Computed values

Gd$_6$Ni$_2$Sn (Immm); r2SCAN meta-GGA; states at the Fermi level: 0.60 per eV per atom
YRh$_3$Ga$_2$ (P6/mmm); r2SCAN meta-GGA; formation energy: -0.83 eV per atom
InSnVBr$_6$ (P312); r2SCAN+U+rVV10; electron mass (in the ab plane): 2.3 m_e; electron mass (along c): 16 m_e
SrCaPI (R3m); HSE06 hybrid DFT; computed least direct gap: 2.53 eV; computed band gap with spin-orbit coupling: 2.27 eV; computed least direct gap with spin-orbit coupling: 2.53 eV